Q: What does PET-OMat-S (machine-learned potential) give for CrRuO3 [R3c, no. 161] (remark: not the ground state)?
A: The cell volume V (hexagonal axes) is 318.6 Å³ and the number of atoms in the cell is 30.

Task: estimate the rev-vdW-DF2 result for MoCl6 [Im-3m, no. 229].
Answer: cell volume V 474.6 Å³ and number of atoms in the cell 14

Q: What does r²SCAN give for GeSi2 [I-4m2, no. 119]?
A: The cell volume V is 250.6 Å³, the number of atoms in the cell is 12 and the volume per atom is 20.88 Å³.

Task: estimate the PBEsol result for Zn3Mg [P63/mmc, no. 194].
Answer: cell volume V 123.6 Å³ and number of formula units Z 2

Q: What does PET-OMAD-S (machine-learned potential) give for SrMg2Ir2 [I4/mmm, no. 139]?
A: The cell volume V (10 atoms) is 208.7 Å³.

Task: estimate the r²SCAN result for W2Ru7Ir [P3m1, no. 156].
Answer: cell volume V 141.2 Å³ and number of atoms in the cell 10

Q: What does PBEsol give for lapieite (CuNiSbS3)?
A: The cell volume V is 427.8 Å³, the number of atoms in the cell is 24 and the volume per atom is 17.83 Å³.

Q: What does r²SCAN give for Zr3Co4Si4 [Immm, no. 71]?
A: The cell volume V is 306.8 Å³ and the number of atoms in the cell is 22.

Q: What does r²SCAN give for CsMgH3 [R-3m, no. 166]?
A: The cell volume V (hexagonal axes, 45 atoms) is 748.6 Å³ and the volume per atom is 16.63 Å³.

Q: What does PBEsol give for KBiNb2O6 [I-42m]?
A: The cell volume V (20 atoms) is 255.9 Å³ and the volume per atom is 12.79 Å³.

Q: What does SevenNet-0 (machine-learned potential) give for L12 ScGa3 [Pm-3m, no. 221]?
A: The cell volume V (Z = 1) is 69.89 Å³.

Q: What does r²SCAN+rVV10 give for Ir2SiO7 [I41/a]?
A: The cell volume V (160 atoms) is 2149 Å³.